Simulation summary

## Nb3CuB4 (Pmmm)
DFT (r2SCAN) results
unit cell volume (8 atoms): 84.96 Å³

## Ni1 Pd1 Sn2 (P2_1/m, monoclinic)
DFT-PBE results
unit cell volume: 152.9 Å³
number of formula units Z: 2

## Ag1 Sc1 Se2 (P-3m1, trigonal)
DFT (LDA) results
unit cell volume (Z = 1): 81.59 Å³

## O8 Sn1 Ti3 (P-4m2, tetragonal)
hybrid DFT (HSE06) results
unit cell volume (12 atoms): 142.8 Å³

## ordered Sn0.5Ge0.4Si0.1 (R3m, rhombohedral)
SevenNet-l3i5 (machine-learned potential) results
unit cell volume (hexagonal axes): 871.0 Å³
number of atoms in the cell: 30

## Ba1 O6 Pb1 Sn1 Ti1 (Imm2, orthorhombic)
DFT-PBE results
unit cell volume (20 atoms): 302.7 Å³

## Ge1 In3 Sb3 Sn2 (R3, rhombohedral)
SevenNet-l3i5 (machine-learned potential) results
unit cell volume (hexagonal axes): 801.4 Å³
number of atoms in the cell: 27
volume per atom: 29.68 Å³

## Cu3 Hg4 In1 Pd2 (P4/mmm, tetragonal)
DFT (r2SCAN) results
unit cell volume (Z = 1): 167.3 Å³